| Formula | Space group | Case | Method | Density of states within about 0.2 eV of the Fermi energy [states/eV per atom] |
|---|---|---|---|---|
| Au2AgNiIn2 | C2 | +1% biaxial strain in the (010) plane | r²SCAN+SOC | 0.409 |